{"formula": "Ta2GaN", "sg": "P63/mmc", "xc": "DFT (PBEsol)", "unit-cell volume (8 atoms) [Å³]": 107.6}
{"formula": "SrMgF4", "sg": "P4/nmm", "xc": "DFT (PBEsol)", "unit-cell volume (12 atoms) [Å³]": 154.8}